DFT results

According to PBE, ZrScN2 (space group P4/mmm) (remark: doubtful) has an energy of mixing from ZrN and ScN in the Fm-3m structure of -51.54 meV/atom.